{"compound": "BaCuZn2", "space_group": "Cmcm", "method": "PBEsol", "unit cell volume (16 atoms) [Å³]": 351.2, "volume per atom [Å³]": 21.95}
{"compound": "RbLiPb₂Cl₆", "space_group": "P4/mmm", "method": "PET-MAD-S 1.6 (machine-learned potential)", "unit cell volume (10 atoms) [Å³]": 359.5}
{"compound": "IrPTe", "space_group": "Pmn2₁", "method": "PET-MAD-S 1.6+D3(BJ) (machine-learned potential)", "unit cell volume (Z = 2) [Å³]": 114.3, "volume per atom [Å³]": 19.05}
{"compound": "Cd₂GeSe₄", "space_group": "Aem2", "method": "MACE-MPA-0 (machine-learned potential)", "unit cell volume [Å³]": 802.4, "number of formula units Z": 4}
{"compound": "AuLi₂", "space_group": "I4₁/amd", "method": "PET-OMAD-S (machine-learned potential)", "unit cell volume [Å³]": 362.2, "number of atoms in the cell": 24, "volume per atom [Å³]": 15.09}
{"compound": "Ta₄C₃SCl", "space_group": "P3m1", "method": "r2SCAN", "unit cell volume (18 atoms) [Å³]": 250.6, "volume per atom [Å³]": 13.92}
{"compound": "actinium oxybromide", "space_group": "P4/nmm", "method": "r2SCAN+rVV10", "unit cell volume (6 atoms) [Å³]": 138.1}
{"compound": "Ti₃W₂", "space_group": "R-3m", "method": "HSE06", "unit cell volume (hexagonal axes) [Å³]": 245.3, "number of formula units Z": 3}
{"compound": "Ag₃Ga₂AlSe₆", "space_group": "I-4", "method": "r2SCAN", "unit cell volume (Z = 4) [Å³]": 1188}
{"compound": "Pt₃NiGe₂Si₂", "space_group": "Pm", "method": "SevenNet-0 (machine-learned potential)", "unit cell volume [Å³]": 122.1, "number of atoms in the cell": 8, "volume per atom [Å³]": 15.26}
{"compound": "La₃GdW₆O₂₄", "space_group": "P1", "method": "r2SCAN", "unit cell volume [Å³]": 505.6, "number of formula units Z": 1}
{"compound": "KNaH₂", "space_group": "P6₃/mmc", "method": "r2SCAN+rVV10", "unit cell volume [Å³]": 139.8, "number of atoms in the cell": 8}